Formula & Space group & Theory & Result \\
\hline
RaPbSe2 & Pmm2 & r2SCAN+rVV10 & volume of the unit cell 140.8 Å³; number of atoms in the cell 4; volume per atom 35.20 Å³ \\
Ga$_3$In$_4$N$_7$ & P3$_1$ & DFT-r2SCAN & conventional cell volume (Z = 3) 572.9 Å³ \\
VO & C2/m & DFT-r2SCAN & cell volume (Z = 10) 203.8 Å³ \\
perovskite ZnKF$_3$ & Pm$\bar{3}$m & DFT-PBEsol & volume of the conventional unit cell (5 atoms) 66.27 Å³; volume per atom 13.25 Å³ \\
AlTa$_2$HfC$_3$ & R3m & DFT-PBEsol & unit cell volume (hexagonal axes, 21 atoms) 257.3 Å³ \\
VCrO$_3$ & R3c & vdW-DF-cx & cell volume V (hexagonal axes) 285.9 Å³; number of formula units Z 6 \\
Rb3TeF & Pm-3m & DFT-HSE06 & unit cell volume (Z = 1) 171.3 Å³; volume per atom 34.25 Å³ \\
Sn$_3$SeS$_2$ & P2$_1$ & DFT-HSE06 & cell volume V (24 atoms) 644.6 Å³ \\
ordered Ta$_{1.5}$Nb$_{0.5}$WC$_3$ & P$\bar{6}$2m & DFT (LDA) & cell volume V (12 atoms) 129.9 Å³ \\
YSb & P6$_3$/mmc & r2SCAN+rVV10 & volume of the unit cell (Z = 2) 121.7 Å³ \\
Pb$_5$S$_2$Se$_3$ & I4/mmm & DFT-r2SCAN & unit-cell volume 567.4 Å³; number of formula units Z 2; volume per atom 28.37 Å³ \\
BaAuAs2 & Cmcm & r2SCAN+rVV10 & unit-cell volume 395.4 Å³; number of formula units Z 4; volume per atom 24.71 Å³ \\